First-principles data

crystal & space group & functional & result \\
\hline
CuNi$_6$Mo & P4/mmm & r2SCAN meta-GGA & nearest-neighbour bond length d(Ni–Cu) 2.49 angstrom; shortest Ni–Ni bond length 2.49 angstrom; nearest-neighbour bond length d(Mo–Ni) 2.50 angstrom \\
V$_2$Cs$_4$O$_3$S$_4$ & Pnma & r²SCAN+rVV10 & nearest-neighbour bond length d(V–O) 1.63 angstrom; nearest-neighbour bond length d(V–S) 2.15 angstrom; nearest-neighbour bond length d(Cs–O) 2.98 angstrom \\
NpAgNaSe$_3$ & Cmcm & r²SCAN+rVV10 & nearest-neighbour bond length d(Ag–Se) 2.56 angstrom; nearest-neighbour bond length d(Np–Se) 2.85 angstrom; nearest-neighbour bond length d(Na–Se) 3.05 angstrom \\
AlY$_3$S$_6$ & Cmc2$_1$ & r2SCAN meta-GGA & nearest-neighbour bond length d(Al–S) 2.25 angstrom; nearest-neighbour bond length d(Y–S) 2.67 angstrom \\
IrBaLi$_2$Br$_8$ & P2/m & r²SCAN+rVV10 & nearest-neighbour bond length d(Ir–Br) 2.44 angstrom; nearest-neighbour bond length d(Li–Br) 2.69 angstrom; nearest-neighbour bond length d(Ba–Br) 3.20 angstrom \\
Ni$_2$MgB$_2$ & I4/mmm & r2SCAN meta-GGA & shortest B–B bond length 1.78 angstrom; nearest-neighbour bond length d(Ni–B) 2.09 angstrom; nearest-neighbour bond length d(Mg–B) 2.58 angstrom \\
Hf$_3$Sr$_4$O$_{10}$ & Cmce & r2SCAN meta-GGA & nearest-neighbour bond length d(Hf–O) 2.07 angstrom; nearest-neighbour bond length d(Sr–O) 2.45 angstrom \\
In$_{12}$Mn & Im$\bar{3}$ & r2SCAN meta-GGA & nearest-neighbour bond length d(Mn–In) 3.11 angstrom \\
SnCs$_2$P$_2$ & Ibam & r²SCAN+rVV10 & nearest-neighbour bond length d(Sn–P) 2.54 angstrom; nearest-neighbour bond length d(Cs–P) 3.67 angstrom \\
LiYCdCl6 & P-31c & r²SCAN+rVV10 & nearest-neighbour bond length d(Cd–Cl) 2.63 angstrom; nearest-neighbour bond length d(Li–Cl) 2.63 angstrom; nearest-neighbour bond length d(Y–Cl) 2.64 angstrom \\
Pu$_2$PaYN$_4$ & P2/m & r2SCAN meta-GGA & nearest-neighbour bond length d(Pa–N) 2.35 angstrom; nearest-neighbour bond length d(Y–N) 2.43 angstrom; nearest-neighbour bond length d(Pu–N) 2.52 angstrom \\
ZrBr$_4$ & P2/c & r²SCAN+rVV10 & nearest-neighbour bond length d(Zr–Br) 2.48 angstrom \\
PtNiFe$_2$ & P4/mmm & r2SCAN meta-GGA & shortest Fe–Fe bond length 2.61 angstrom; nearest-neighbour bond length d(Ni–Pt) 2.61 angstrom \\
ZnPd$_2$Ca$_3$ & Pnma & r2SCAN meta-GGA & nearest-neighbour bond length d(Pd–Zn) 2.53 angstrom; nearest-neighbour bond length d(Ca–Zn) 3.02 angstrom; nearest-neighbour bond length d(Ca–Pd) 3.06 angstrom \\
CeBiOSe2 & P4/nmm & r2SCAN meta-GGA & nearest-neighbour bond length d(Ce–O) 2.38 angstrom; nearest-neighbour bond length d(Bi–Se) 2.69 angstrom \\
monoclinic gadolinium rhodium chloride GdRhCl6 & C2 & r²SCAN+rVV10 & nearest-neighbour bond length d(Rh–Cl) 2.36 angstrom; nearest-neighbour bond length d(Gd–Cl) 2.66 angstrom \\